Compound; Symmetry; System; Method; r2SCAN-calculated energy of nondissociative adsorption of NH₃ [eV]
Ba2AlGe2; C2/m; (001) surface; r2SCAN; -0.59